Calculations on Th2Mo2C3 in C2/m with DFT (r2SCAN) yield a volume of the unit cell (14 atoms) of 223.7 Å³.

Calculations on Mg3S2Te in P-3m1 with DFT (PBEsol) yield a volume of the unit cell (12 atoms) of 240.2 Å³ and a volume per atom of 20.02 Å³.

Calculations on CdZnTe2 in P-4m2 with PET-OMat-S (machine-learned potential) yield a volume of the unit cell of 131.3 Å³ and a number of formula units Z of 1.

With DFT (r2SCAN), we obtain for Au4GeSb3 in Pm-3m a volume of the unit cell of 178.9 Å³ and a number of formula units Z of 1.

With DFT (r2SCAN), we obtain for scandium oxysulfide in Fddd a volume of the unit cell of 554.8 Å³ and a number of formula units Z of 8.

With r²SCAN+rVV10, we obtain for MoSn2S2Se4 in P3m1 a volume of the unit cell of 209.5 Å³, a number of formula units Z of 1 and a volume per atom of 23.27 Å³.

Calculations on Ti2MnCo2Sb3 in P31 with DFT (r2SCAN) yield a volume of the unit cell (24 atoms) of 442.8 Å³.

Calculations on CoNi2Zn in P4/mmm with DFT (r2SCAN) yield a volume of the unit cell (4 atoms) of 44.52 Å³ and a volume per atom of 11.13 Å³.

Calculations on Remeika phase La3Ru4Sn13 with DFT (r2SCAN) yield a volume of the unit cell (40 atoms) of 950.4 Å³.

With DFT (r2SCAN), we obtain for Fe7Sn in I4/mmm a volume of the unit cell (16 atoms) of 203.7 Å³.

Calculations on Zr2Se in P63/mmc with PET-MAD-S 1.6 (machine-learned potential) yield a volume of the unit cell (Z = 2) of 132.6 Å³ and a volume per atom of 22.09 Å³.

Calculations on Y5In3 in P63/mcm with r²SCAN+rVV10 yield a volume of the unit cell of 464.8 Å³ and a number of formula units Z of 2.

With hybrid DFT (HSE06), we obtain for BaCu6Ge2S8 in Pbcm a volume of the unit cell (Z = 4) of 1308 Å³.

Calculations on K2TiS3 in Cmc21 with DFT (PBE) yield a volume of the unit cell of 655.0 Å³ and a number of formula units Z of 4.

With DFT (LDA), we obtain for HfTaAu in P4/nmm a volume of the unit cell (6 atoms) of 107.1 Å³ and a volume per atom of 17.85 Å³.

With PET-OMat-S (machine-learned potential), we obtain for NbSi2C3 in P3m1 a volume of the unit cell (12 atoms) of 141.7 Å³ and a volume per atom of 11.80 Å³.

With hybrid DFT (HSE06), we obtain for HfZrV6Ge4 in Amm2 a volume of the unit cell of 364.6 Å³ and a number of formula units Z of 2.

Calculations on V2Cd2C in P-3m1 with DFT (r2SCAN) yield a volume of the unit cell of 145.9 Å³, a number of atoms in the cell of 10 and a volume per atom of 14.59 Å³.

Calculations on Ba2Au in P-3m1 with hybrid DFT (HSE06) yield a volume of the unit cell (Z = 1) of 155.0 Å³.

With EAM (force field), we obtain for PtCuAl4 in I422 a volume of the unit cell of 194.3 Å³ and a number of atoms in the cell of 12.

With SevenNet-l3i5 (machine-learned potential), we obtain for In2GaAs2Sb in P3m1 a volume of the unit cell (6 atoms) of 179.9 Å³.

With r²SCAN+rVV10, we obtain for ZnSnSe3 in P2221 a volume of the unit cell of 535.4 Å³ and a number of formula units Z of 4.

With DFT (PBEsol), we obtain for NiSnPd3Al in P-6m2 a volume of the unit cell (Z = 1) of 88.54 Å³ and a volume per atom of 14.76 Å³.

With hybrid DFT (HSE06), we obtain for Be2HgZn3Te6 in P3m1 a volume of the unit cell of 333.1 Å³, a number of formula units Z of 1 and a volume per atom of 27.75 Å³.

Calculations on Pb2FeReO6 in I4/mmm with r²SCAN+U yield a volume of the unit cell of 255.4 Å³ and a number of formula units Z of 2.

Calculations on Ba2Ag4ZnGa3 in P-4m2 with DFT (r2SCAN) yield a volume of the unit cell of 233.9 Å³ and a number of atoms in the cell of 10.

Calculations on Y2LuHf3Ir6 in Immm with DFT (PBEsol) yield a volume of the unit cell (24 atoms) of 429.4 Å³ and a volume per atom of 17.89 Å³.

With DFT (r2SCAN), we obtain for alpha-NaFeO2-type SrHfN2 a volume of the unit cell (hexagonal axes, 12 atoms) of 171.2 Å³.

Calculations on Mo16FeNi31 in Fmm2 with DFT (r2SCAN) yield a volume of the unit cell (192 atoms) of 2314 Å³.

With BEEF-vdW, we obtain for CdAl2Se3Te in P1 a volume of the unit cell (7 atoms) of 202.4 Å³.

Calculations on Al2CTe in I-42d with hybrid DFT (HSE06) yield a volume of the unit cell (16 atoms) of 296.3 Å³ and a volume per atom of 18.52 Å³.

Calculations on Ba2Sr2PbGeS8 in Pm with DFT (PBEsol) yield a volume of the unit cell of 376.7 Å³ and a number of atoms in the cell of 14.